DFT results

monoclinic TiV2O6 [Cm] / r²SCAN+U / field gradient Vzz (Ti) 5.50 ×10²¹ V/m² / field gradient's asymmetry (Ti) 0.75 / quadrupole coupling size (Ti) 32.9 MHz / highest NQR line (Ti) 6.62 MHz
rhombohedral NaPb2InI6 [R3] / r²SCAN+rVV10 / electrons per atom (filled shells, Pb 6s) 2.0 / band centre from the valence band top (filled shells, Pb 6s) -7.68 eV / electrons per atom (filled shells, Pb 6p) 1.6 / electrons per atom (filled shells, In 5s) 2.0 / band centre from the valence band top (filled shells, In 5s) -2.69 eV / electrons per atom (filled shells, In 5p) 1.0
triclinic LiBaMg2AlSi3O10F2 [P1] / HSE06 hybrid DFT / calculated band gap 6.33 eV
Ti2NbMo [Pmmm] / r2SCAN meta-GGA (remark: the magnetic order is undecided) / largest atomic moment 0.46 μB / magnetisation 0.00 T / size of the spin polarisation at Fermi level 0.00 % / lead of parallel spins over the best other order -2 meV per magnetic atom